3R-AgInO$_{2}$, free carriers (electrons) by HSE06 with spin–orbit coupling => maximum S²σ/τ at room temperature 2.4 ×10¹⁰ W/(m K² s), maximum S²σ/τ at 600 K 6.7 ×10¹⁰ W/(m K² s), maximum S²σ/τ at 900 K 12 ×10¹⁰ W/(m K² s)